Computed values

1. potassium chromium chloride (KCrCl$_{3}$) [Cc]: r2SCAN+U magnetic moment 0.00 μB per formula unit
2. intermetallic RhPt$_{2}$Au [R$\bar{3}$m]: r2SCAN magnetic moment 2.02 μB per formula unit
3. hafnium copper silicide (Hf$_{4}$CuSi$_{4}$) [C2/m]: r2SCAN magnetic moment 0.00 μB per formula unit
4. Au3Fe [C2/m]: PBEsol (remark: another spin order may be lower) magnetic moment 3.06 μB per formula unit
5. aluminum titanium nitride (AlTi$_{4}$N$_{5}$) [R$\bar{3}$m]: LDA magnetic moment 0.00 μB per formula unit
6. chromium rhodium arsenide (Cr$_{3}$RhAs$_{4}$) [P2/m]: r2SCAN magnetic moment 3.51 μB per formula unit
7. Ag2 Ge1 Hf1 O5 [P2$_{1}$2$_{1}$2$_{1}$]: r2SCAN magnetic moment 0.00 μB per formula unit
8. Ni2ZnGe [Fm-3m]: HSE06 magnetic moment 0.00 μB per formula unit
9. barium nitride (BaN) [C2/m]: r2SCAN+rVV10 magnetic moment 0.00 μB per formula unit
10. K6 P5 S20 Yb3 [C2/c]: r2SCAN+rVV10 magnetic moment 0.99 μB per formula unit
11. Bi2 I1 Te1 [R$\bar{3}$m]: rev-vdW-DF2 magnetic moment 0.00 μB per formula unit
12. intermetallic MnFe$_{2}$Al$_{3}$ [Cmmm]: mBEEF (remark: another spin order may be lower) magnetic moment 6.78 μB per formula unit
13. lead ruthenium niobium oxide (Pb$_{2}$RuNbO$_{6}$) [P4/mbm]: LDA (remark: another spin order may be lower) magnetic moment 0.64 μB per formula unit
14. F2 N1 Ta1 [Pmc2$_{1}$]: r2SCAN+rVV10 magnetic moment 0.00 μB per formula unit
15. WSi [P213]: r2SCAN magnetic moment 0.00 μB per formula unit
16. tungsten rhenium boride (WReB$_{4}$) [Pmm2]: r2SCAN magnetic moment 0.00 μB per formula unit
17. manganese tantalum phosphide (MnTaP$_{2}$) [P$\bar{3}$m1]: PBE (remark: another spin order may be lower) magnetic moment 2.01 μB per formula unit
18. lead indium niobate (Pb$_{2}$InNbO$_{6}$) [Cm]: HSE06 magnetic moment 0.00 μB per formula unit
19. copper cobalt indium sulfide (Cu$_{11}$CoIn$_{4}$S$_{16}$) [P$\bar{4}$]: r2SCAN+rVV10 magnetic moment 0.00 μB per formula unit
20. Cd1 P1 Sb1 Sn1 [Cc]: r2SCAN+rVV10 magnetic moment 0.00 μB per formula unit
21. intermetallic Ta$_{7}$Ni$_{18}$Pd$_{3}$ [C2/m]: r2SCAN magnetic moment 0.00 μB per formula unit
22. intermetallic Fe$_{2}$CuNi [R$\bar{3}$m]: PBEsol (remark: another spin order may be lower) magnetic moment 5.55 μB per formula unit
23. BaYbAgS3 [C2/m]: r2SCAN magnetic moment 0.00 μB per formula unit
24. hexagonal MnFeP [P-62m]: AM05 magnetic moment 4.20 μB per formula unit
25. nickel indium antimonide (Ni$_{9}$In$_{2}$Sb) [P$\bar{3}$m1]: AM05 magnetic moment 0.29 μB per formula unit
26. lithium palladium hydride (Li$_{2}$PdH$_{3}$) [C2/m]: r2SCAN magnetic moment 0.00 μB per formula unit
27. lithium mercury sulfide (Li$_{6}$Hg$_{2}$S$_{5}$) [Fmm2]: r2SCAN magnetic moment 0.00 μB per formula unit
28. strontium magnesium nickel oxide (Sr$_{3}$MgNi$_{4}$O$_{8}$) [Pmmm]: PBE+U magnetic moment 0.00 μB per formula unit
29. Co3Al [Fm-3m]: r2SCAN magnetic moment 4.9 μB per formula unit
30. gupeiite (triiron silicide): LDA (VWN) magnetic moment 4.33 μB per formula unit
31. manganese iron germanide (Mn$_{2}$FeGe$_{3}$) [Cmmm]: LDA magnetic moment 5.16 μB per formula unit
32. iron cobalt germanide (Fe$_{3}$Co$_{4}$Ge$_{2}$) [P$\bar{3}$m1]: HISS magnetic moment 16.30 μB per formula unit